How well do first-principles methods describe BaB6 (Pm-3m)?

### Lattice constant a
| source | value | notes |
|---|---|---|
| r2SCAN+rVV10 | 4.26 Å | calculated |
| r2SCAN-L | 4.262 Å | calculated |
| SCAN | 4.257 Å | calculated |
| r2SCANh | 4.264 Å | calculated |
| revPBE | 4.292 Å | calculated |
| PBE0 | 4.256 Å | calculated |
| HSEsol | 4.237 Å | calculated |
| r2SCAN+D3 | 4.253 Å | calculated |
| DFT-LDA | 4.207 Å | calculated |
| GGA-PBEsol | 4.246 Å | calculated |
| HSE | 4.255 Å | calculated |
| RPBE | 4.299 Å | calculated |
| B3LYP | 4.282 Å | calculated |
| r²SCAN | 4.268 Å | calculated |
| experiment | 4.252 Å | cubic |
| experiment | 4.268 Å | cubic hexaboride |
| experiment | 4.271 Å | CaB6 type, 300 K, X-ray diffraction |
| experiment | 4.289 Å | cubic |

### Entropy at 300 K
| source | value | notes |
|---|---|---|
| PET-OMAD-S (machine-learned potential) | 76.02 J/(K mol BaB6) | calculated |
| GGA-PBEsol | 80.01 J/(K mol BaB6) | calculated |
| GGA-PBE | 81.27 J/(K mol BaB6) | calculated |
| experiment | 24.52 cal/(mol K) | standard entropy, 298 K |

### Debye temperature
| source | value | notes |
|---|---|---|
| r²SCAN | 830.6 K | calculated |
| HSE | 831 K | calculated |
| AM05 | 812.9 K | calculated |
| PET-OMat-S (machine-learned potential) | 790.3 K | calculated |
| GGA-PBEsol | 814.8 K | calculated |
| optB88-vdW | 806.5 K | calculated |
| MACE-MPA-0 (machine-learned potential) | 782.6 K | calculated |
| GGA-PBE | 804.9 K | calculated |
| PET-OMAD-S (machine-learned potential) | 852.9 K | calculated |
| PET-MAD-S 1.6 (machine-learned potential) | 752 K | calculated |
| experiment | 824 K | - |

### Density
| source | value | notes |
|---|---|---|
| r2SCAN+rVV10 | 4.34 g/cm³ | calculated |
| r²SCAN | 4.32 g/cm³ | calculated |
| GGA-PBE | 4.32 g/cm³ | calculated |
| GGA-PBEsol | 4.384 g/cm³ | calculated |
| experiment | 4.32 g/cm³ | - |
| experiment | 4.36 g/cm³ | cubic, 289 K |
| experiment | 4.35 g/cm³ | theoretical density |
| experiment | 4.26 g/cm³ | CaB6 type |

### Young's modulus
| source | value | notes |
|---|---|---|
| PBE0 | 322 GPa | calculated |
| SCAN | 325 GPa | calculated |
| r²SCAN | 319 GPa | calculated |
| BLYP | 286 GPa | calculated |
| revPBE | 290 GPa | calculated |
| r2SCANh | 324 GPa | calculated |
| rev-vdW-DF2 | 309 GPa | calculated |
| DFT-LDA | 326 GPa | calculated |
| GGA-PBE | 300.5 GPa | calculated |
| MS2 | 325 GPa | calculated |
| LAK | 316 GPa | calculated |
| revPBE+D3 | 319 GPa | calculated |
| GGA-PBEsol | 310.4 GPa | calculated |
| HSE | 319.9 GPa | calculated |
| experiment | 385.4 GPa | 293 K |

### Formation energy
| source | value | notes |
|---|---|---|
| r2SCAN+D3 | -0.511 eV/atom | calculated |
| DFT-LDA | -0.45 eV/atom | calculated |
| SCAN | -0.482 eV/atom | calculated |
| r2SCAN+rVV10 | -0.515 eV/atom | calculated |
| B3LYP | -0.487 eV/atom | calculated |
| r²SCAN | -0.503 eV/atom | calculated |
| GGA-PBEsol | -0.441 eV/atom | calculated |
| PBE0 | -0.47 eV/atom | calculated |
| RPA@r2SCAN | -0.492 eV/atom | calculated |
| HSE | -0.462 eV/atom | calculated |
| GGA-PBE | -0.432 eV/atom | calculated |
| rVV10 | -0.456 eV/atom | calculated |
| r2SCAN+D4 | -0.505 eV/atom | calculated |
| vdW-DF2 | -0.468 eV/atom | calculated |
| experiment | -79.6 kcal/mol, or -0.493 eV/atom | formation enthalpy, 298 K |